crystal, space group, theory, result
Mo2Rh2Cu, I4mm, RPBE, unit cell volume 145.5 Å³; number of atoms in the cell 10
Ca8CdPd3, P422, DFT-PBEsol, unit-cell volume 332.6 Å³; number of formula units Z 1; volume per atom 27.72 Å³